Simulation summary

Formula & Symmetry & Method & Volume of the conventional unit cell (16 atoms) [Å³] \\
\hline
LuScNi₂Ga₄ & No. 38 & HISS & 251.8 \\